According to UppASD on a fit to orders in HSE06, angelellite (Fe4O3(AsO4)2) has a Néel temperature that the spin dynamics takes of 99 K.